Computed values

According to r2SCAN+U, BiCrO3 (C2/c) has a total magnetization of 0.00 μB per formula unit. According to r²SCAN, Cr4Si3 (Pna2_1) has a total spin moment of 0.19 μB/formula unit. According to r²SCAN, La2Co4Cu5Ag (Cmmm) (remark: the magnetic order is undecided) has a magnetic moment per formula unit of 5.58 μB. According to HSE, SnTi2O6 (C2/m) has a net magnetic moment of 0.00 μB/formula unit. At the GGA-PBEsol level, AgErTe2 (P-42_1m) (remark: other calculations of this phase find no net moment) shows a magnetic moment of 2.78 μB per formula unit. At the r²SCAN level, pyrite-type PtSb2 (Pa-3) shows a net moment per formula unit of 0.00 μB. At the HSE level, SnAg2CoSe4 (I-4) (remark: not the ground state) shows a magnetic moment of 3.00 μB per formula unit. At the PBE+U level, nickel tungstate (P2/c) (remark: other calculations of this phase find no net moment) shows a net moment of 2.00 μB/formula unit. According to r²SCAN, Mn3B2 (P4/mbm) has a net moment of 5.61 μB/formula unit. According to optPBE-vdW, Fe2Ni9As (P4/mmm) (remark: another spin order may be lower) has a net magnetic moment of 10.33 μB/formula unit. At the r²SCAN level, V4CoS8 (P6_3/mmc) shows a total magnetization of 0.00 μB per formula unit. At the r2SCAN+rVV10 level, KICl (I4/mmm) shows a magnetic moment of 0.00 μB/formula unit. At the r2SCAN+rVV10 level, MnCu2Cl6 (Pnnm) shows a total spin moment of 3.00 μB per formula unit. According to r2SCAN+rVV10, MoSnAu2S6 (Imm2) has a net magnetic moment of 0.00 μB per formula unit. At the optB86b-vdW level, thulium hydroxide (P1) (remark: 4f moments left out) shows a net magnetic moment of 0.00 μB per formula unit. At the HISS level, MnY2AsO8 (I-4m2) (remark: other calculations of this phase find no net moment) shows a magnetic moment per formula unit of 2.00 μB.